crystal	space group	method	remark	total magnetic moment per formula unit [μB]
Ru₂HfGe	Fm3̄m	r²SCAN+rVV10	-	0.00
Cu₄Pd₂Co₈NiPt	I4/mmm	DFT (PBEsol)	another spin order may be lower	15.09
HfZrRu₂Co₈	P4̄m2	DFT (PBEsol)	another spin order may be lower	12.61
YPd2	Imma	DFT (PBE)	-	0.00
NbMo₂O₆	P4₂nm	r²SCAN+U	-	0.00
MoPbO₂	C2/m	hybrid DFT (HSE06)	-	0.00
Fe₅NiIr₆	Cmmm	DFT (r2SCAN)	-	0.00
Nb₃Ni₄Ge₂Sb₂	Pmm2	DFT (r2SCAN)	-	0.00
Hf₃FeCo₂Pt₆	C2/m	rev-vdW-DF2	another spin order may be lower	3.6
Cr₂GaC	P6₃/mmc	PBE+D3	in its own antiferromagnetic order	0.00
CsCuZnF₆	Imma	DFT (PBE)	-	0.00
BiPO4	P21/m	DFT (r2SCAN)	-	0.00
Sc₂PtIn₈	P4/mmm	DFT (r2SCAN)	-	0.00
ZnAl₄Se₃	Pmn2₁	r²SCAN+rVV10	-	0.00
RbSrCl3	Pnma	r²SCAN+rVV10	-	0.00
NiSi₃	R3̄m	DFT (r2SCAN)	-	0.00
ZnScGaO4	R3m	r²SCAN+rVV10	-	0.00
DyTiSi	P4/nmm	revPBE	-	5.04
HgOsO₄	C2/c	r²SCAN+rVV10	-	0.00
ZnGaON	P3m1	DFT (r2SCAN)	-	0.00
NaFe5O8	F-43m	r²SCAN+U	-	15.00
WFe₂Al	I4/mmm	LAK	-	0.00
Cs₂InCl₅	P4/mmm	r²SCAN+rVV10	-	0.00
GdSF	P4/nmm	DFT (r2SCAN)	-	0.00